First-principles data

r²SCAN gives Ni$_{5}$InSe$_{8}$ in F$\bar{4}$3m a nearest neighbours (Ni–Se) of 2.39 Å and a nearest neighbours (In–Se) of 2.53 Å.

r²SCAN predicts that Ag2(NO3)Br in Pnma has a nearest neighbours (N–O) of 1.25 Å, a nearest neighbours (Ag–O) of 2.63 Å and a nearest neighbours (Ag–Br) of 2.67 Å.

r²SCAN+rVV10 gives TlPu2Cl6 in P-31m a nearest neighbours (Pu–Cl) of 2.79 Å and a nearest neighbours (Tl–Cl) of 3.16 Å.

r²SCAN predicts that Ba$_{3}$NpO$_{6}$ in C2/m has a nearest neighbours (Np–O) of 2.07 Å and a nearest neighbours (Ba–O) of 2.60 Å.

r²SCAN+rVV10 predicts that BaSbSe$_{2}$F in P4/nmm has a nearest neighbours (Sb–Se) of 2.52 Å and a nearest neighbours (Ba–F) of 2.62 Å.

r²SCAN predicts that VCr$_{2}$Rh$_{9}$ in P4/mmm has a nearest neighbours (Rh–Rh) of 2.65 Å, a nearest neighbours (V–Rh) of 2.65 Å and a nearest neighbours (Cr–Rh) of 2.66 Å.

r²SCAN+U gives Ba$_{4}$NiFe$_{3}$O$_{12}$ in R$\bar{3}$m a nearest neighbours (Ni–O) of 1.87 Å, a nearest neighbours (Fe–O) of 1.91 Å and a nearest neighbours (Ba–O) of 2.84 Å.

r²SCAN predicts that ZrTaNb$_{2}$Co$_{2}$ in Fmm2 has a nearest neighbours (Co–Co) of 2.55 Å, a nearest neighbours (Ta–Co) of 2.60 Å, a nearest neighbours (Nb–Co) of 2.61 Å and a nearest neighbours (Zr–Co) of 2.63 Å.